* Sc3Sb2S in P-3m1, No. 164: PBEsol formation energy -1.29 eV per atom
* ordered Sr0.5Ca0.5O in Pnma, No. 62: LDA (remark: doubtful: it includes the strain energy of another functional's geometry) formation energy -3.14 eV per atom
* PbZrSr2O6 in P21/c, No. 14: LDA (remark: doubtful: it includes the strain energy of another functional's geometry) formation energy -3.04 eV per atom
* HfY4C4N in I4/m, No. 87: r2SCAN formation energy -0.69 eV per atom
* TaLaN2O in Pmc21, No. 26: HSE06 formation energy -2.08 eV per atom
* Cu2SiS3 in Cmc21: HSE06 formation energy -0.58 eV per atom
* Ir6Y2B in Fm-3m, No. 225: r2SCAN formation energy -0.71 eV per atom
* PbCuAs in P4/nmm, No. 129: r2SCAN formation energy 0.03 eV per atom
* Ga3RuNi2Sc3 in P-62m, No. 189: r2SCAN formation energy -0.65 eV per atom
* PdBe3 in I4/mmm: r2SCAN formation energy -0.31 eV per atom
* Ti5NiMg2N8 in C2/m, No. 12: r2SCAN formation energy -1.49 eV per atom
* IrZr4 in I4/m, No. 87: BEEF-vdW formation energy -0.38 eV per atom
* Fr2NpCl6 in P-3m1: r2SCAN+rVV10 formation energy -2.37 eV per atom
* Zr2RuGa3 in P63/mmc: r2SCAN formation energy -0.65 eV per atom
* Ir4MgSc5 in P4/mmm, No. 123: r2SCAN formation energy -0.92 eV per atom
* W2P3 in C2/m: PBEsol formation energy -0.46 eV per atom
* Ti2Hf5N8 in Cmcm, No. 63: r2SCAN formation energy -1.90 eV per atom
* Au8Pd6Mg in R-3, No. 148: r2SCAN formation energy -0.14 eV per atom
* Rb3GdV2O8 in P-3m1: r2SCAN formation energy -2.77 eV per atom
* CrAl10 in Fd-3m: r2SCAN formation energy -0.02 eV per atom
* NbHfPb2O6 in R3m, No. 160: PBEsol formation energy -2.27 eV per atom
* Ru2CoSb in Fm-3m, No. 225: RPA@PBEsol (remark: doubtful: it includes the strain energy of another functional's geometry) formation energy 0.03 eV per atom
* rocksalt zirconium carbide in Fm-3m, No. 225: HSE06 formation energy -0.98 eV per atom; vs experiment: formation enthalpy -181.7 kJ/mol (B1, 298 K)
* lutetium(III) selenide (Lu2Se3) in Fddd, No. 70: r2SCAN formation energy -2.10 eV per atom
* Sn2Fe4NbHf in P4/mmm, No. 123: r2SCAN formation energy -0.07 eV per atom
* ZrSc3N in P3m1, No. 156: r2SCAN formation energy -0.83 eV per atom
* SnInYSrO6 in R3, No. 146: r2SCAN+D3(BJ)-ATM formation energy -2.61 eV per atom
* TiTeSe in Cm, No. 8: r2SCAN+rVV10 formation energy -1.07 eV per atom
* NbZrBa2O6 in P-3, No. 147: r2SCAN formation energy -3.25 eV per atom
* Fe4VHf in F-43m, No. 216: r2SCAN formation energy -0.11 eV per atom
* Ca3N in P63/mcm, No. 193: r2SCAN+rVV10 formation energy -0.67 eV per atom
* TiTe5 in Cm: r2SCAN+rVV10 formation energy -0.37 eV per atom